1. zinc(II) oxide (space group P3m1): DFT-r2SCAN powder d 14.0 pm/V, largest d with pump and harmonic polarised alike 24.0 pm/V, Miller ratio 0.339 pm/V
2. Ba2CaSi4B2O14 (space group I-42m): DFT-r2SCAN powder d 0.56 pm/V, largest d with pump and harmonic polarised alike 0.77 pm/V, Miller ratio 0.120 pm/V
3. yttrium oxide hydroxide nitrate (space group P21): DFT-r2SCAN powder d 0.37 pm/V, largest d with pump and harmonic polarised alike 0.61 pm/V, Miller ratio 0.052 pm/V
4. Ag3CrO4F (space group P-43m): DFT-r2SCAN powder d 11.1 pm/V, largest d with pump and harmonic polarised alike 15.1 pm/V, refractive index 2.346, Miller ratio 0.121 pm/V
5. Sr2BiGaS5 (space group Cmc21): DFT-r2SCAN powder d 4.91 pm/V, largest d with pump and harmonic polarised alike 8.55 pm/V, Miller ratio 0.034 pm/V
6. Sr7H12Cl2 (space group P-6): DFT-r2SCAN powder d 0.42 pm/V, largest d with pump and harmonic polarised alike 0.61 pm/V, Miller ratio 0.023 pm/V
7. Bi2MgTiO6 (space group P1): DFT-r2SCAN powder d 6.49 pm/V, largest d with pump and harmonic polarised alike 11.0 pm/V, Miller ratio 0.104 pm/V
8. InGaN2 (space group Pmc21): DFT-r2SCAN powder d 7.23 pm/V, largest d with pump and harmonic polarised alike 13.0 pm/V, Miller ratio 0.039 pm/V